First-principles data

AsNbO4 [P-1] by r2SCAN shifted to the HSE06 gap => refractive index at 589 nm at 11° to the c axis 2.17, real part of the refractive index at 589 nm with the electric field 43° off the a axis 2.25, refractive index for 589 nm light polarised at an angle of 39° to the b-axis 2.34